{"compound": "ilmenite-type MgGeO3", "space_group": "R-3", "method": "PET-OMAD-S (machine-learned potential)", "unit cell volume (hexagonal axes) [Å³]": 293.7, "number of formula units Z": 6}
{"compound": "Nb2Ni", "space_group": "I4/mcm", "method": "DFT (r2SCAN)", "conventional cell volume [Å³]": 186.9, "number of formula units Z": 4}